{"formula": "Cs2AgCl3(001) slab", "sg": "Pnma, no. 62", "case": "outermost layer Cs, subsurface Cl", "xc": "r2SCAN+rVV10", "calculated E_g,surf [eV]": 3.27}
{"formula": "Pb(001) on WB(112) (α-MoB structure)", "xc": "r2SCAN+rVV10", "work of interfacial separation per unit area [J/m²]": 1.53, "work of adhesion W_ad (at most 2γ_metal) [J/m²]": 0.93, "equilibrium wetting angle θ_eq [deg]": 0, "interface distance d_int [Å]": 2.26}
{"formula": "GdCuAl3", "sg": "I4mm", "xc": "r2SCAN", "K_0 [GPa]": 92}
{"formula": "CsRbCaCl4", "sg": "I4mm, no. 107", "xc": "PET-OMat-S (machine-learned potential)", "formation energy per atom [eV per atom]": -2.34}
{"formula": "hexagonal zinc(II) sulfide", "case": "+1.5% isotropic strain within the (11-20) plane", "xc": "Stillinger-Weber (force field)", "lowest optical-branch frequency at the BZ center (negative for an imaginary mode) [1/cm]": 82.29}
{"formula": "K2AgU3S8", "sg": "Cm, no. 8", "xc": "r2SCAN+rVV10", "volume magnetization μ_0M [T]": 0.14}
{"formula": "SrZnSi2N4", "sg": "I-4, no. 82", "xc": "HSE12s", "calculated E_g (direct) [eV]": 3.544}
{"formula": "C2H10Ce2F10N2", "sg": "C2/c, no. 15", "xc": "r2SCAN+rVV10", "effective hole mass parallel to b [m₀]": 14, "m* of holes at 3° from the a-axis [m₀]": 14, "hole effective mass m_h* at 3° from the (001) normal [m₀]": 19}
{"formula": "K2Te3", "sg": "Pnma", "case": "temperature: 600, bands: hse06, doping: 19", "xc": "Boltzmann transport at a constant relaxation time (r2SCAN's bands fitted to HSE06's, with spin-orbit coupling)", "Seebeck coefficient at 600 K and a hole concentration of 10¹⁹ cm⁻³ in the constant relaxation time approximation [μV K⁻¹]": 491, "conductivity mass of holes (p = 10¹⁹ cm⁻³, T = 600 K) [m₀]": 1.63, "hole Fermi-surface complexity factor (carrier density 10¹⁹ cm⁻³, T = 600 K)": 1.7, "(S²σ)_max for hole doping (CRTA, τ = 10 fs, T = 600 K) [μW/(cm K²)]": 20.9, "maximum p-type power factor along the best axis at 600 K (τ = 10 fs) [μW/(cm K²)]": 36.9, "thermoelectric power factor (PF) anisotropy ratio, best/worst axis, with hole doping optimised for the best axis (T = 600 K)": 6.9}
{"formula": "LaPN2", "sg": "C2/c, no. 15", "case": "temp. 600 K", "xc": "r2SCAN", "lattice component of thermal conductivity (κ_l) [W m⁻¹ K⁻¹]": 2.2, "isotope-pure lattice thermal conductivity (LTC) [W m⁻¹ K⁻¹]": 2.2, "polycrystalline lattice thermal conductivity (100 nm grain size) [W m⁻¹ K⁻¹]": 1.8, "lattice thermal diffusivity (D_lat) [mm²/s]": 1.0, "constant-volume heat capacity [MJ/(m³ K)]": 2.16, "heat-capacity-weighted anharmonic phonon linewidth as a percentage of frequency": 6.3}
{"formula": "ScTi3Sb2", "sg": "I4mm", "xc": "r2SCAN", "electronic DOS at the Fermi energy [per eV per atom]": 0.58}
{"formula": "Bi5S8", "sg": "F-43m, no. 216", "xc": "r2SCAN+rVV10", "remark": "metallic, and in good metals electrons carry most of the heat", "bulk-to-shear modulus ratio": 5.34, "v_l [km/s]": 2.84, "transverse acoustic velocity [km/s]": 1.10, "average sound speed v_avg [km/s]": 1.25, "Debye temperature θ_D [K]": 120, "κ_min [W m⁻¹ K⁻¹]": 0.29}
{"formula": "Ca5Co2Sc2O12", "sg": "C2", "xc": "r2SCAN+U and HSE06", "highest polar longitudinal optical phonon frequency [1/cm]": 690}
{"formula": "HfV3Al2C2", "sg": "P3m1, no. 156", "xc": "r2SCAN+SOC", "DOS near E_F (about ±0.4 eV) [states/eV per atom]": 0.502}
{"formula": "Zr2CuGa2", "sg": "C2/m, no. 12", "xc": "r2SCAN", "Drude plasma frequency [eV]": 3.22, "rms Fermi velocity ⟨v_F²⟩^(1/2) [×10⁵ m/s]": 4.20, "resistivity–mean free path product (ρλ) [×10⁻¹⁶ Ω m²]": 20.5, "minimum unscreened plasma frequency [eV]": 2.96, "largest principal plasma frequency [eV]": 3.67, "ρλ along the most favorable axis [×10⁻¹⁶ Ω m²]": 15.6}
{"formula": "diamond-cubic carbon", "case": "potassium interstitial migration, +1 charge state", "xc": "HSE06", "remark": "r2SCAN's value in the smaller cell, where this and the later corrections are taken, differs from the larger cell's by 0.26 eV", "migration energy for three-dimensional diffusion [eV]": 2.63}